DFT results

According to r²SCAN, orthorhombic Pd8Cu2Se (Immm, orthorhombic) has an energy above hull (E_hull) of 59 meV/atom, a cohesive energy Ec of 3.98 eV/atom, a DOS(EF) of 0.59 per eV per atom, a γ_band of 15.3 mJ/(mol K²) and a volumetric mass density of 10.63 g/cm3.